First-principles data

tetragonal B₂FeV₂ [P4/mbm]
functional: r2SCAN
maximum sphere-projected spin moment: 2.12 μ_B
mean spin splitting ⟨ΔEs⟩ of the filled bands (topmost 1 eV): 0.034 eV
average spin splitting in the lowest 1 eV of unoccupied states: 0.051 eV
maximal spin polarization P of the charge current: 0.0 %
energy by which the best altermagnetic configuration is favored over the best non-altermagnetic one: 12 meV per magnetic atom

monoclinic O₅SrTi₂ [C2]
functional: r2SCAN
piezoelectric stress coefficient e33 maximized over crystal orientation: 2.28 C/m²
highest longitudinal piezoelectric charge constant d: 11.7 pC/N
maximum shear piezoelectric response d_shear: 14.1 pC/N
hydrostatic piezoelectric strain coefficient (magnitude): 3.7 pC/N
longitudinal g_max: 41.0 mV m/N
maximum k_t²: 6.9 %

orthorhombic CrSbSe₃ [Pnma], evaluated at temperature T = 300 K
functional: r2SCAN+rVV10
median phonon group velocity (heat-carrying modes, minimum-κ direction): 1.3 km/s
median phonon lifetime (heat-carrying modes, minimum-κ direction): 24 ps

rhombohedral Ac₂F₄Se [R3̄m]
functional: r2SCAN
electron eff. mass (ab plane): 0.56 m₀
c-axis electron effective mass: 0.70 m₀

trigonal HfNb₂Se₆ [P3̄1m]
functional: r2SCAN+D3(BJ)
lowest optical phonon frequency at Γ (imaginary shown as negative): 83.51 cm⁻¹

monoclinic Cm₃Si₂S₈I [C2/c]
functional: r2SCAN
V/N: 23.5 A^3/atom

hexagonal Ni₆Si₄Sr [P6̄m2]
functional: r2SCAN
Sr-site Vzz: -2.30 ×10²¹ V/m²
asymmetry parameter of the electric field gradient at Sr: 0.00
Sr quadrupolar coupling constant CQ (absolute value): 16.9 MHz
highest Sr NQR frequency: 2.82 MHz

cubic ordered Hf₀.₅Ti₀.₅Ru [Fm3̄m], +1.2% (001) biaxial strain
functional: r2SCAN
electronic DOS in a window of about ±0.2 eV centered on the Fermi energy: 0.191 states/eV per atom
strain energy: 6.585 meV per atom
mean in-plane stress σ∥ (positive = tensile): 5.510 GPa

BiITe/WSi₂N₄ vdW heterojunction
functional: r2SCAN+rVV10 with HSE06 band edges
CBM of BiITe relative to WSi₂N₄: -1.63 eV

trigonal BaO₆SiTe [P312]
functional: r2SCAN
bulk elastic modulus: 117 GPa

monoclinic Bi₆MgO₁₆S₂ [C2], substitutional N on the O site, Wyckoff position 4c at (0.12, 0.68, 0.17), growth conditions giving the defect its lowest formation energy
functional: r2SCAN with HSE06 band edges
ΔHf (EF = E_VBM + Eg/2): 2.71 eV

rhombohedral SeZn [R3m], (112̄0) surface plane, outermost layer SeZn, subsurface SeZn
functional: r2SCAN
outward displacement of the outermost Zn atoms relative to the slab centre: -0.49 Å
outward displacement of the outermost Se atoms relative to the slab centre: 0.15 Å

rhombohedral ordered In₀.₅Ga₀.₅As [R3m]
functional: LDA
V/N: 24.9 A^3/atom

YRu2SiP [I4mm]
functional: r2SCAN
mass density: 7.272 g/cm3
mean distance to the closest neighbouring atom: 2.495 Å
length of lattice vector a: 4.095 Å
c-axis length: 9.537 Å
Ru-site bond length averaged over the 4 nearest neighbours: 2.350 Å

cubic BaIn₂Mg [Fm3̄m]
functional: PBEsol
lowest optical phonon frequency at Γ (imaginary shown as negative): 71.49 cm⁻¹

tetragonal Na₃OsS₄ [I4/mmm]
functional: PBEsol
electronic DOS in a window of about ±0.2 eV centered on the Fermi energy: 0.569 states/eV per atom

tetragonal Al₂CrZn [P4/mmm]
functional: r2SCAN
electronic density of states at the Fermi level N(EF): 0.33 per eV per atom

FeB-type BHf [Pnma]
functional: r2SCAN
V/N: 12.9 A^3/atom

monoclinic AsGeLa₄S₂ [P2/m]
functional: r2SCAN+rVV10
bulk elastic modulus: 73 GPa

trigonal N₂TaV [P321]
functional: PET-OMAD-S (machine-learned potential)
bulk elastic modulus: 296 GPa

Pb2SnSTe2 [P-3m1], (11-20) surface, 4.4 Å film
functional: HSEsol
E_vac − E_VBM: 4.94 eV

tetragonal Mg₂Rh₂Y [P4/mbm]
functional: r2SCAN
real part ε1 of the complex permittivity for 633 nm light: 2.0
imaginary part of the dielectric constant at a wavelength of 633 nm: 23

BeTe(110) covered by Hf₅Al₃N(101̄0)
functional: r2SCAN+rVV10 with HSE06 band edges
remark: this method failed a lab check: a barrier's change between two metals on one substrate
ΦBn: 1.49 eV
ΦBp: 0.896 eV

orthorhombic Ag₂Sc₃Y [Pmc2₁]
functional: r2SCAN
real part ε1 of the complex permittivity for 633 nm light: -2.8
imaginary part of the dielectric constant at a wavelength of 633 nm: 14